Calculated properties

Task: estimate the band alignment (HSE06, as a correction to r²SCAN+rVV10) result for a (20$\bar{1}$) slab of monoclinic aluminum monotelluride (AlTe) (space group C2/m, #12).
Answer: limiting barrier from rutile TiO2 by HSE06 -3.22 eV, barrier for holes from rutile TiO2 by HSE06 -3.22 eV and barrier for electrons from rutile TiO2 by HSE06 at the most stable face 1.67 eV